crystal & space group & system & method & remark & result \\
\hline
Cs$_{8}$Au$_{2}$S$_{3}$ & Cmmm, no. 65 & - & r²SCAN+rVV10 & - & ΔE$_{f}$ -0.90 eV/atom \\
PdTi$_{6}$S$_{12}$ & C2/m, no. 12 & - & r2SCAN & - & small-sphere absorption in water over the 400–700 nm range 16 μm²/μm³; small-sphere absorption in water over the 700–1350 nm range 6.1 μm²/μm³ \\
Hf$_{2}$Sn$_{2}$S$_{5}$Se$_{3}$ & Pm, no. 6 & neutral Sn-on-S antisite (site 2 of 5), pure-element reservoirs, 24-atom supercell & rVV10 & doubtful: the cells may differ in a second way, such as a distortion that only some of them made, so their differences needn't come from the stated change & formation energy E$_{f}$ 3.31 eV \\
amorphous Si-Al-Zn-O (cation ratio Si:Al:Zn = 79:11:10) & - & - & r²SCAN with HSE06's shift & a learned potential made the glass & calculated Tauc gap 5.75 eV; RI at 633 nm 1.506 \\
NbCrGaC & P-3m1 & - & r2SCAN & - & magnitude of the Cr quadrupole coupling constant 3.61 MHz; position of the highest-frequency peak in the chromium NQR spectrum 1.81 MHz; gallium electric field gradient (V$_{zz}$) -14.3 ×10²¹ V/m²; Ga-site field-gradient asymmetry parameter 0.00; magnitude of the Ga quadrupole coupling constant 59.1 MHz; position of the highest-frequency peak in the gallium NQR spectrum 29.5 MHz \\
Fe3Al8 & C2/c & - & r2SCAN & - & Fe 3d PDOS at E$_{F}$ (states/eV/Fe atom) 0.49; Al 3p PDOS at E$_{F}$ (states/eV/Al atom) 0.12 \\
amorphous Se-As-Ge (28 at.% As and 18 at.% Ge, balance Se) & - & - & r²SCAN with HSE06's shift & a learned potential made the glass; this method failed a lab check: Tauc gap, between like materials & calculated Tauc gap 1.498 eV \\
PI5 & P4/nmm & at 8 GPa & r²SCAN+D3(BJ) & - & V/N 30.8 Å^3/atom \\